{"compound": "CdHgTe3Zn", "space_group": "Imm2", "method": "CHGNet 0.3.0 (machine-learned potential)", "unit-cell volume [Å³]": 409.9, "number of formula units Z": 2, "volume per atom [Å³]": 34.16}
{"compound": "Ca2H6Rh", "space_group": "P4mm", "method": "DFT-r2SCAN", "unit-cell volume [Å³]": 188.8, "number of atoms in the cell": 18}
{"compound": "CaY5", "space_group": "Cm", "method": "DFT-r2SCAN", "unit-cell volume [Å³]": 414.1, "number of atoms in the cell": 12}
{"compound": "AlRuW", "space_group": "I4mm", "method": "PET-MAD-S 1.6 (machine-learned potential)", "unit-cell volume (6 atoms) [Å³]": 85.55}